- Hf2Pd4Au3 (C2/m): r²SCAN density of states at the Fermi energy 0.40 per eV per atom
- MgGa2 (P6/mmm): HSE06 softest optical mode frequency at q = 0 (negative if unstable) 53.38 1/cm
- AgZr2S4 (Fd-3m): r²SCAN EFG tensor eigenvalue V_zz for Ag 0.00 ×10²¹ V/m², EFG tensor eigenvalue V_zz for Zr 1.07 ×10²¹ V/m², zirconium electric field gradient (EFG) asymmetry parameter 0.00, Zr NQCC (absolute value) 4.57 MHz, highest zero-field quadrupole resonance frequency of the Zr nuclei 1.37 MHz, EFG tensor eigenvalue V_zz for S 2.34 ×10²¹ V/m²
- AgTeF6 (Fm-3m), +2.4% biaxial strain in the (111) plane, other dimensions held: HISS softest optical mode frequency at q = 0 (negative if unstable) 49.63 1/cm
- Sn6As2TeSe3 (C2/m): r2SCAN+rVV10 reflectivity (450 nm) 67 %, reflectivity (550 nm) 71 %, reflectivity (633 nm) 71 %, reflectivity (650 nm) 70 %
- MnPd12Zn3 (P4/mmm): r²SCAN ΔE_f -0.3 eV per atom
- Ca3Mn2N4 (C2/m), FM: SOGGA (remark: doubtful: it includes the strain energy of another functional's geometry) ΔE_f -0.8 eV per atom
- Sc3In2N5 (R-3m): r²SCAN mean atomic volume 12 Å³/atom